Simulation summary

monoclinic KAg2PSeS3 (space group Cm, monoclinic)
functional: HSE
calculated electronic band gap: 2.01 eV

cubic K2Pb2O3 (space group I2_13, cubic), conduction-band electrons
functional: r2SCAN with spin–orbit coupling
Seebeck coefficient S at T = 300 K and doping concentration 1e+18 cm⁻³: -420 μV/K
Seebeck coefficient S at T = 300 K and doping concentration 1e+19 cm⁻³: -225 μV/K
Seebeck coefficient S at T = 300 K and doping concentration 1e+20 cm⁻³: -80 μV/K
Seebeck coefficient S at T = 300 K and doping concentration 1e+21 cm⁻³: -25 μV/K

V7(PO4)6 (space group P-1)
functional: r2SCAN+U shifted to the HSE06 gap
calculated absorption onset energy minus bandgap: 0.00 eV
direct absorption onset at α = 10 μm⁻¹: 1.40 eV
direct-transition absorption coefficient α(589 nm): 2.2 per μm
ideal solar cell efficiency η (thickness L = 0.5 μm, direct absorption): 26.3 %

K2MgSiS4 (space group I-42m)
functional: GGA-PBEsol
softest optical mode frequency at q = 0 (negative if unstable): 87.34 1/cm
average high-frequency dielectric constant: 4.253
long-wavelength refractive index n_∞ averaged over polarisation directions: 2.062
birefringence (n_e − n_o): 0.108

YPdAl (space group Pnma)
functional: r2SCAN, from the optical spectrum
Drude plasma frequency: 3.50 eV

monoclinic NaH2S2O4 (space group C2, monoclinic), substitutional arsenic impurity at the sulfur site (As_{S}) (2-fold site), 1/8 substitution
functional: HSE
calculated largest E_g near the Fermi energy: 2.282 eV
calculated energy gap between occupied and unoccupied states: 2.269 eV
net magnetic moment of the simulation cell (spin only): 1 Bohr magnetons
largest on-site spin moment: 0.378 Bohr magnetons

hexagonal Ti10In3Sb3 (space group P-62m, hexagonal)
functional: r²SCAN
ħω_p (intraband, unscreened): 1.95 eV
minimum Drude plasma frequency over polarization directions: 1.54 eV
energy of the lowest plasmon mode: 16.50 eV
Q_LSP (−ε′/ε″) at 633 nm: 0.16
α_s (opaque sample): 46 %
visible light transmittance of a 10 nm film: 30 %

monoclinic PuTiO3Cl (space group C2/m, monoclinic)
functional: r2SCAN+U
absolute value of eQV_zz/h at the chlorine nucleus: 4.14 MHz
highest ν_NQR(Cl): 2.09 MHz